According to PBE, CuO2 (space group Fd-3m) has a unit-cell volume of 566.9 Å³ and a number of formula units Z of 16.

According to r2SCAN, hexagonal Ti2IrPdAl2 (space group P-6m2) has a unit-cell volume of 90.24 Å³, a number of formula units Z of 1 and a volume per atom of 15.04 Å³.